Within OFR2, L10 PtCo (P4/mmm) is found to have a unit-cell volume of 26.05 Å³ and a number of formula units Z of 1. TaNb2S6 (Cm) was studied in optPBE-vdW, where its cell volume equals 365.6 Å³ and its number of atoms in the cell equals 18. Within PBE+U, MoFe2O4 (Imma) is found to have a cell volume of 333.8 Å³ and a number of formula units Z of 4. Within PET-OMAD-S (machine-learned potential), TiZrN2 (P4/mmm) is found to have a unit cell volume of 42.61 Å³ and a number of formula units Z of 1. Within HSE06, Pr7ScNb8O32 (C2) is found to have a cell volume (Z = 2) of 1274 Å³. Within PBEsol, Zr4Mo4Si3Ge (Pm) is found to have a cell volume (12 atoms) of 199.7 Å³. Within mBEEF, Al3WTi2 (Cmmm) is found to have a volume of the unit cell of 184.8 Å³ and a number of atoms in the cell of 12. CuRhScSi2 (I-4m2) was studied in PET-OMat-S (machine-learned potential), where its volume of the unit cell (Z = 2) equals 151.5 Å³ and its volume per atom equals 15.15 Å³.